Calculated properties

Within PET-MAD-S 1.6 (machine-learned potential), Ru2As3N (space group Pm) (remark: without LO-TO splitting) is found to have a highest zone-center phonon of 484 cm-1.
the 1L PtS2/Mg (0001) interface was studied in r2SCAN+rVV10 (remark: the sheet didn't stay whole), where its unrelaxed work of separation equals 1.318 J/m², its spacing equals 2.097 Å and its work function of the contact equals 3.740 eV.
Within r2SCAN meta-GGA, CdCu2SiTe2S2 (space group C2) is found to have a highest phonon frequency of 482 cm-1, a highest longitudinal phonon frequency at gamma of 482 cm-1, a mean phonon frequency of 177 cm-1, a Debye temperature of the mean phonon frequency of 340 K, a widest phonon gap of 79 cm-1 and a zero point energy of 32.9 meV/atom.
SnOsNbLi (space group F-43m) was studied in r2SCAN meta-GGA, where its calculated smallest direct gap equals 1.562 eV.
Within rev-vdW-DF2, Sn3ZrS4Se4 (space group P3m1) (remark: doubtful: it includes the strain energy of another functional's geometry) is found to have a formation energy of -0.7 eV/atom.
Interstitial W (W(i)) in ceria (CeO2) was studied in DD-RSH-CAM, where its transition level above valence band (+6/+5) equals 1.82 eV, its transition level below conduction band (+6/+5) equals 3.12 eV, its transition level above valence band (+5/+4) equals 2.05 eV, its transition level below conduction band (+5/+4) equals 2.90 eV, its transition level above valence band (+4/+3) equals 2.57 eV and its transition level below conduction band (+4/+3) equals 2.38 eV.
Within optPBE-vdW, KBr2 (space group R-3m) is found to have a calculated band gap of 1.6 eV.
Within MVS, TlCsGeCl5Br (space group Imm2) is found to have a hole mass (harmonic mean over directions) of 1.400 m_e.
ZrLaAs (space group P4/nmm) was studied in r2SCAN meta-GGA, where its formation energy equals -1.1 eV/atom.
Within r2SCAN meta-GGA, InAg2Sr2 (space group P4/mbm) is found to have a permittivity at 633 nm (ε1) of -7.9 and a permittivity at 633 nm (ε2) of 13.
Ga2CuMg3Gd3 (space group P-62m) was studied in r2SCAN meta-GGA, where its electrons per atom (filled shells, Gd 5d) equals 2.3, its band centre from the Fermi level (filled shells, Gd 5d) equals -1.51 eV, its electrons per atom (filled shells, Gd 4f) equals 7.0, its band centre from the Fermi level (filled shells, Gd 4f) equals -5.30 eV, its electrons per atom (filled shells, Cu 3d) equals 9.8 and its band centre from the Fermi level (filled shells, Cu 3d) equals -3.00 eV.
ScInTe3 (space group Cmc21) was studied in G0W0@r2SCAN (with r2SCAN's spin-orbit coupling added), where its calculated excess of the least direct gap over the band gap by G0W0 with spin-orbit coupling equals 0.10 eV.
The (100) surface of GdReB4 (space group Pbam) (ending in B (out of GdReB2) over B, GdReB (out of GdReB2) and B) was studied in r2SCAN meta-GGA, where its moment within spheres of topmost atoms (Gd) equals 6.98 μB.
NbSi2 on AlP(110) was studied in r2SCAN with HSE06 band edges (remark: this method failed a lab check: a barrier's change between two contacts on one III–V crystal; this method failed a lab check: a barrier's change between two nitrides or other such compounds on Si or Ge), where its electron barrier equals 0.551 eV and its hole barrier equals 1.71 eV.
Within r2SCAN+rVV10, CdLiNaSiSe4 (space group Pc) is found to have a magnetic moment of 0.0 μB/atom.
Within r2SCAN0, Fe2As (space group P4/nmm) is found to have a magnetic moment of 2.3 μB/atom.